First-principles data

| formula | system | theory | ΔM_tot [Bohr magnetons] |
|---|---|---|---|
| fluorite CaF₂ | V_Ca⁰ defect, Ca-rich chemical potentials | DFT-r2SCAN | 0.0 |